Calculated properties

CsGaPb₂ [P4/mmm, #123] by r²SCAN with spin-orbit coupling => E_inv (r2SCAN, negative for inverted bands) 0.48 eV
chalcopyrite CdSnAs2 [I-42d] by r²SCAN with spin-orbit coupling => E_inv (r2SCAN, negative for inverted bands) -0.08 eV
Ba₂BiN [Cmcm, #63] by r²SCAN with spin-orbit coupling => E_inv (r2SCAN, negative for inverted bands) 0.20 eV
TlTe [R3̄m, #166] by r²SCAN with spin-orbit coupling => E_inv (r2SCAN, negative for inverted bands) -0.72 eV